According to PBEsol with the coupling to phonons, trigonal YSc2Se3 (P-3m1) has a Sommerfeld coefficient γ of 14.59 mJ/(mol K²).
According to PBEsol with the coupling to phonons, Y3NiZn3Ge2 (P-62m) has a Sommerfeld coefficient γ of 12.05 mJ/(mol K²).
According to PBEsol with the coupling to phonons, rhombohedral Sc3O2S2 (R-3m) has a Sommerfeld coefficient γ of 16.29 mJ/(mol K²).
According to PBEsol with the coupling to phonons, monoclinic Li5Ag (C2/m) has a Sommerfeld coefficient γ of 8.32 mJ/(mol K²).